Simulation summary

MnFe2Co2 (P-1) / MEAM (force field) / bulk modulus 191 GPa
beta-germanium(IV) nitride, chromium at the germanium position (Cr<sub>Ge</sub>), atomic chemical potentials pinned by the products of host decomposition / r2SCAN with HSE06 band edges / formation energy with Fermi level at valence band top (charge +2) -0.21 eV / formation energy with Fermi level at valence band top (charge +1) 0.02 eV / formation energy with Fermi level at valence band top (charge 0) 1.28 eV / formation energy with Fermi level at valence band top (charge -1) 4.35 eV / formation energy with Fermi level at valence band top (charge -2) 8.59 eV
ZnO2 (Pa-3), at 600 K / r2SCAN / median free path (heat carriers) 19 nm / median speed (heat carriers) 3.4 km/s / median lifetime (heat carriers) 6.0 ps
MgNiPt<sub>2</sub> (I4/mmm) / r2SCAN+SOC / orbital moments (spins along c, Ni) 0.069 μB / orbital moments (spins along a, Pt) 0.055 μB
K<sub>2</sub>NaVF<sub>6</sub> (R-3m) / r2SCAN+U / quadrupole coupling size (Na) 0.084 MHz / highest NQR line (Na) 0.042 MHz / field gradient Vzz (V) 8.61 ×10²¹ V/m² / field gradient's asymmetry (V) 0.00 / quadrupole coupling size (V) 10.8 MHz / highest NQR line (V) 2.32 MHz
NASICON-type rubidium zirconium phosphate, erbium at the zirconium position (Er<sub>Zr</sub>), in the growth limit that most favours this defect / r2SCAN with HSE06 band edges (remark: further charges may be stable) / formation energy with Fermi level at valence band top (charge 0) 1.81 eV / formation energy with Fermi level at valence band top (charge -1) 3.31 eV
Mg<sub>5</sub>(BO<sub>3</sub>)<sub>3</sub>F (Pnma), nitrogen at the oxygen position (N<sub>O</sub>), 8d site (0.05, 0.55, 0.74), growth conditions most favorable to the defect / r2SCAN with HSE06 band edges / formation energy with Fermi level at valence band top (charge 0) 2.78 eV / formation energy with Fermi level at valence band top (charge -1) 5.77 eV
SrCd<sub>2</sub>P<sub>2</sub> (P-3m1), fixed CaCd<sub>2</sub>P<sub>2</sub> cell / PBEsol (remark: doubtful) / mean electronic relative permittivity 12.20 / long-wavelength refractive index (mean over directions) 3.493
film of RbHoSe<sub>2</sub>(0001) (R-3m) on HfO<sub>2</sub>(101) (P4<sub>2</sub>/nmc) / r2SCAN+rVV10 / work of separation 0.198 J/m² / shortest distance across 3.02 Å / interface dipole -0.864 eV
SrCaHgAs<sub>2</sub> (Cmc2<sub>1</sub>) / r2SCAN+rVV10 / mean Bader basin volume (Sr) 20.5 Å³ / mean Bader basin volume (Ca) 13.9 Å³ / mean Bader basin volume (Hg) 26.6 Å³ / mean Bader basin volume (As) 34.9 Å³
amorphous Al71La24Si5 oxide / HSE06 (remark: a learned potential made the glass) / calculated gap with tail states 5.267 eV
Sc<sub>2</sub>V<sub>3</sub>Ge<sub>4</sub> (P2<sub>1</sub>/c) / r2SCAN / nearest neighbours (V–Ge) 2.46 Å / nearest neighbours (Sc–Ge) 2.72 Å
film of Ba<sub>2</sub>OTe(001) (P4/nmm) on AlInN<sub>2</sub>(100) (Pmc2<sub>1</sub>) [wurtzite (11-20)] / r2SCAN+rVV10 / work of separation 0.63 J/m² / shortest distance across 2.80 Å / interface dipole -1.13 eV
Al2Mo3O12 (Pbcn), F on O's site, site 8d at 0.24 0.18 0.49, in the growth that favours it most / r2SCAN with HSE06 band edges (remark: further charges may be stable) / formation energy with Fermi level at valence band top (charge +1) -1.85 eV / formation energy with Fermi level at valence band top (charge 0) 1.82 eV
Ti<sub>4</sub>Ni<sub>3</sub>Ga (R-3m) / r2SCAN / nearest neighbours (Ti–Ni) 2.45 Å / nearest neighbours (Ti–Ga) 2.69 Å
Ca(OH)At (C2/m) / r2SCAN shifted to the HSE06 gap+SOC / refractive index at long wavelengths 2.00 / electronic permittivity 4.01 / refractive index at 589 nm 2.09 / birefringence at long wavelengths 0.045 / birefringence at 589 nm 0.054 / Abbe number 15
Rb<sub>4</sub>VF<sub>6</sub> (R-3c) / r2SCAN+U shifted to the HSE06 gap / onset of direct absorption at 1 per μm 4.09 eV / calculated onset above band gap 1.34 eV / onset of direct absorption at 10 per μm 8.25 eV / direct absorption at 589 nm 0.00 per μm / efficiency of an ideal solar cell 0.5 μm thick by direct absorption 0.2 %
Ag<sub>2</sub>ZnAl<sub>3</sub> (P6<sub>3</sub>/mmc) / r2SCAN / formation energy 0.01 eV per atom
AgCu<sub>2</sub>Al<sub>4</sub> (Cmmm), fixed RhCu<sub>2</sub>Al<sub>4</sub> cell / LDA / calculated band gap 0.00 eV
NH4CdCl3-type rubidium tin iodide / HSE06 / calculated band gap 2.58 eV
SnCd<sub>3</sub>SSe<sub>3</sub> (R3m), pressure: 0.5 GPa / SevenNet-l3i5 (machine-learned potential) / lowest optical phonon at the zone centre (negative if imaginary) 32.96 cm⁻¹
FeGa<sub>4</sub>Al (I4/mcm), +3% strain applied along the [110] axis / TASK / magnetic moment 0.27 μB per atom
Ca<sub>4</sub>MgIn<sub>3</sub> (R-3m) / r2SCAN / nearest neighbours (Ca–In) 3.27 Å / nearest neighbours (Ca–Mg) 3.36 Å
zinc tin antimonide (ZnSnSb<sub>2</sub>) (I-42d) / HSE06 / calculated band gap 0.49 eV; vs experimental value: band gap = 0.4 eV (chalcopyrite, 298 K)
Ti<sub>3</sub>AuC (Pm-3m), neutral missing carbon atom (V<sub>C</sub>), 40-atom cell, chemical potentials of the pure elements / PET-OMAD-S (machine-learned potential) / formation energy 2.62 eV
Ga2AlN3 (C2221), (110) surface, 12.7 Å film / mBEEF / surface ionization energy 6.00 eV
CaCuAlGe<sub>2</sub> (I-4m2) / r2SCAN / permittivity at 633 nm (ε1) 7.1 / permittivity at 633 nm (ε2) 22
LiScTaCoCu2Al3 (Pm), +0.8% biaxial strain in the (001) plane / r2SCAN / density of states within about 0.2 eV of the Fermi level 0.648 states/eV per atom / energy relative to the unstrained cell 0.863 meV/atom / mean in-plane stress, positive in tension 1.094 GPa
ZrIr<sub>3</sub>(110) (Pm-3m) on top of SrTa<sub>2</sub>O<sub>6</sub>(100) (Pnma) / r2SCAN+rVV10 with HSE06 band edges (remark: this method failed a lab check: a barrier's change between two metals on one substrate) / electron barrier 0.204 eV / hole barrier 4.60 eV
In<sub>2</sub>AsN (P4/mmm) / AM05 / lowest optical phonon at the zone centre (negative if imaginary) -160.3 cm⁻¹
silver tantalate (AgTaO<sub>3</sub>) (R-3) / r2SCAN / electrons per atom (filled shells, Ag 4d) 9.9 / band centre from the valence band top (filled shells, Ag 4d) -1.26 eV / electrons per atom (filled shells, Ta 5d) 2.3 / band centre from the valence band top (filled shells, Ta 5d) -4.64 eV / electrons per atom (filled shells, O 2p) 4.9 / band centre from the valence band top (filled shells, O 2p) -3.41 eV
ScPd<sub>2</sub>ZnAl<sub>2</sub> (P-3m1) / r2SCAN / field gradient Vzz (Sc) -2.14 ×10²¹ V/m² / field gradient's asymmetry (Sc) 0.00 / quadrupole coupling size (Sc) 11.4 MHz / highest NQR line (Sc) 2.43 MHz / field gradient Vzz (Pd) 6.02 ×10²¹ V/m² / field gradient's asymmetry (Pd) 0.00